DFT results

When MgHgC4N4S4 (I-4) is calculated with DFT (LDA) (remark: doubtful: it relaxed to a cell whose proportions differ from the given one's by over 8%), the conventional cell volume is 486.4 Å³ and the number of formula units Z is 2.
We ran DFT-PBEsol on RuPd4CoSi3 (Amm2) and found that its conventional cell volume (Z = 2) is 239.1 Å³.
We ran DFT (r2SCAN) on AlInPO5 (P1) and found that its conventional cell volume is 184.5 Å³ and its number of atoms in the cell is 16.
When GaScN2 (Cm) is calculated with DFT-PBE, the conventional cell volume is 210.4 Å³ and the number of formula units Z is 4.